{"compound": "LaAg5Al7", "space_group": "Imm2, No. 44", "method": "r²SCAN", "energy above hull [meV/atom]": 2, "cohesive energy [eV/atom]": 3.55, "states at Fermi level [per eV per atom]": 0.25, "unenhanced Sommerfeld coefficient [mJ/(mol K²)]": 7.7, "density [g/cm³]": 6.17}